First-principles data

LiTlFe2Cl8 (C2/m) by r²SCAN+U+rVV10 -> heat of formation -1.23 eV/atom
LiAlC (F-43m) by GGA-PBEsol (remark: doubtful: two programs disagree under PBEsol) -> heat of formation -0.13 eV/atom
HgReO3 (Pn-3) by r²SCAN+rVV10 -> heat of formation -1.17 eV/atom
divanadium hydride (C222) by GGA-PBEsol -> heat of formation -0.20 eV/atom
zinc manganite (I4$_{1}$/amd) by vdW-DF2 -> heat of formation -1.93 eV/atom [measured: formation enthalpy -1337 kJ/mol (hetaerolite, 298.15 K)]
In$_{2}$Te (C2/m) by rMS-RPBEl (remark: doubtful: it includes the strain energy of another functional's geometry) -> heat of formation -0.15 eV/atom [measured: In2Te (phase not stated): formation enthalpy -19 kcal/mol (298 K)]
Mo$_{2}$RuIr$_{5}$Al$_{4}$ (I4/mmm) by GGA-PBEsol -> heat of formation -0.68 eV/atom
Ho6Co2Ga (Immm) by r²SCAN -> heat of formation -0.27 eV/atom
orthorhombic Ag$_{8}$SiS$_{6}$ by r²SCAN+D4 (remark: it relaxed far from the starting structure) -> heat of formation -0.30 eV/atom
Ag4BiSb (F-43m) by r²SCAN -> heat of formation 0.15 eV/atom
Ba$_{4}$Ag$_{3}$Ge$_{20}$ (Pm-3n) by revPBE -> heat of formation -0.26 eV/atom
Hf2N (Pnnm) by r²SCAN -> heat of formation -1.35 eV/atom
Bi$_{2}$Se$_{5}$ (Fdd2) by optB88-vdW (remark: doubtful: it includes the strain energy of another functional's geometry) -> heat of formation -0.11 eV/atom
CeMoO$_{4}$Cl (Pc) by HSE06+D3 (remark: D3 may have made this false) -> heat of formation -2.60 eV/atom
Zn$_{3}$P$_{2}$S$_{8}$ (P-4n2) by optB88-vdW -> heat of formation -0.51 eV/atom
HgZn$_{2}$SeTe$_{2}$ (Imm2) by r²SCAN -> heat of formation -0.50 eV/atom
GaAl$_{3}$N$_{3}$As (P3m1) by PET-MAD-S 1.6 (machine-learned potential) -> heat of formation -0.86 eV/atom
SnZn3SeTe3 (R3m) by r²SCAN (remark: doubtful: it includes the strain energy of another functional's geometry) -> heat of formation -0.29 eV/atom
HfMn2Ga5 (I4/mmm) by r²SCAN -> heat of formation -0.32 eV/atom
LaYNi2Al4 (Amm2) by r²SCAN -> heat of formation -0.62 eV/atom
Ta$_{5}$Nb$_{2}$N$_{7}$ (P-6m2) by HSE (remark: doubtful: it includes the strain energy of another functional's geometry) -> heat of formation -1.34 eV/atom
tetragonal BaZn$_{2}$As$_{2}$ by r²SCANh -> heat of formation -0.85 eV/atom
Pd$_{9}$AuZn$_{2}$ (P4/mmm) by r²SCAN -> heat of formation -0.24 eV/atom
Ti$_{3}$Ru$_{5}$Al$_{2}$ (P4/mmm) by AM05 (remark: doubtful: it includes the strain energy of another functional's geometry) -> heat of formation -0.73 eV/atom